Calculated properties

r2SCAN+rVV10 predicts that P21/c Pb2O3(100) on P-4m2 AlGaAs2(100) [zincblende (110)] has a work of separation of 1.43 J/m², a shortest distance across of 1.76 Å and an interface dipole of -0.923 eV.

r2SCAN+rVV10 gives the CaTiO3(100)/CaPtO3(110) interface a work of separation of 3.33 J/m², a shortest distance across of 1.99 Å and an interface dipole of 0.213 eV.

r2SCAN+rVV10 predicts that a film of Cr(110) on Al2O3(100) (β-gallia type) (remark: this method failed a lab check: a work of adhesion's change between two substrates) has a work of separation of 0.800 J/m², a work of adhesion (at most twice the metal's surface energy) of 0.797 J/m² and a contact angle of 138 degrees. When Cr on Al2O3 is measured, the work of adhesion is 2.02 J/m² (single crystal, (0001) face, liquid metal).

r2SCAN+rVV10 predicts that the In(101)/V3B2(110) interface, coincidence cell 2 has a work of separation of 3.01 J/m², a shortest distance across of 2.72 Å and a contact potential of -0.969 eV.

r2SCAN+rVV10 predicts that P-3m1 BaMg2Bi2(0001) on R-3 CaSnO3(0001) has a work of separation of 1.08 J/m² and a shortest distance across of 2.02 Å.

r2SCAN+rVV10 gives the Na2S(111)/SrIn2P2(0001) interface, coincidence cell 3 a work of separation of 0.435 J/m², a shortest distance across of 2.62 Å and an interface dipole of -2.56 eV.

r2SCAN+rVV10 predicts that P-4m2 AlInAs2(100) [zincblende (110)] on R-3m Ge4As2Te7(0001) has a work of separation of 0.259 J/m², a shortest distance across of 3.22 Å and an interface dipole of 0.294 eV.

r2SCAN+rVV10 gives I4/mmm In(110) on P63/mmc Mg(0001), fit 4 a work of separation of 1.11 J/m², a shortest distance across of 2.88 Å and a contact potential of 0.214 eV.

r2SCAN+rVV10 predicts that Ti(0001) on TiB(101) (FeB structure) has a work of separation of 5.37 J/m², a work of adhesion (at most twice the metal's surface energy) of 4.81 J/m², a contact angle of 0 degrees and a spacing of 1.46 Å.

r2SCAN+rVV10 gives the FeNi(001)/SrTiO3(100) interface (remark: this method failed a lab check: work of separation) a work of separation of 2.10 J/m².

r2SCAN+rVV10 gives the Sn(100)/ScNi2(100) interface, coincidence cell 3 a work of separation of 2.76 J/m², a shortest distance across of 2.41 Å and a contact potential of -0.242 eV.

r2SCAN+rVV10 predicts that Fm-3m GdSb(100) on Ia-3d Y3Al5O12(100) (remark: this method failed a lab check: work of separation) has a work of separation of 1.10 J/m².

r2SCAN+rVV10 predicts that the Ba2SnO4(001)/AgInTe2(001) interface has a work of separation of 0.351 J/m², a shortest distance across of 2.37 Å and an interface dipole of -2.33 eV.

r2SCAN+rVV10 predicts that Fm-3m NaBr(110) on Pnnm InS(101) has a work of separation of 0.374 J/m², a shortest distance across of 2.81 Å and an interface dipole of -0.670 eV.

r2SCAN+rVV10 gives the Ag3PO4(110)/InP(110) interface a work of separation of 1.18 J/m², a shortest distance across of 2.13 Å and an interface dipole of 0.336 eV.

r2SCAN+rVV10 gives the InSe(0001) (P6_3/mmc)/Y2SiO5(10-1) interface a work of separation of 0.29 J/m², a shortest distance across of 3.02 Å and an interface dipole of -0.48 eV.

r2SCAN+rVV10 predicts that the Ni2B(110)/LaPd3(100) interface has a work of separation of 3.68 J/m², a shortest distance across of 2.17 Å and a contact potential of -0.07 eV.

r2SCAN+rVV10 gives the ZnSe(110)/hexagonal MoS2(0001) interface a work of separation of 0.24 J/m², a shortest distance across of 3.46 Å and an interface dipole of -0.05 eV.

r2SCAN+rVV10 gives the Zr5Te4(100)/SrS(100) interface, coincidence cell 2 (remark: this method failed a lab check: work of separation) a work of separation of 0.250 J/m².

r2SCAN+rVV10 predicts that P42/mnm SnO2(110) on Cmcm BaZnOS(110) has a work of separation of 2.02 J/m², a shortest distance across of 2.07 Å and an interface dipole of 1.65 eV.

r2SCAN+rVV10 predicts that P63/mmc Zr3Al3C5(0001) on Amm2 KNbO3(100) (remark: this method failed a lab check: work of separation) has a work of separation of 0.93 J/m².

r2SCAN+rVV10 gives the LiZnN(110)/SnO2(110) interface a work of separation of 1.37 J/m², a shortest distance across of 1.89 Å and an interface dipole of -2.01 eV.

r2SCAN+rVV10 gives Fm-3m LiI(100) on I-42m Cu2HgSiTe4(001) a work of separation of 0.393 J/m², a shortest distance across of 2.82 Å and an interface dipole of -0.424 eV.

r2SCAN+rVV10 gives Pm-3n V3Si(110) on P31c Si3N4(10-10) (remark: this method failed a lab check: work of separation) a work of separation of 3.85 J/m².